Computed values

C [Fd-3m], O_C-P_C pair by DFT-HSE06 => binding energy (positive if they attract) (O_C(+1) + P_C(+1) → O_C–P_C(+2)) -0.32 eV, binding energy (positive if they attract) (O_C(0) + P_C(+1) → O_C–P_C(+1)) 1.12 eV, binding energy (positive if they attract) (O_C(-1) + P_C(+1) → O_C–P_C(0)) 3.09 eV, binding energy (positive if they attract) (O_C(-1) + P_C(0) → O_C–P_C(-1)) 5.28 eV
alpha-Al2O3, Vac_Al-H_i pair by DFT-HSE06 (remark: the host may rearrange around v_Al–H_i(-4); v_Al–H_i(-4) may not be converged; v_Al can rearrange into a lower defect) => binding energy (positive if they attract) (Fermi level at the conduction band's bottom) -0.74 eV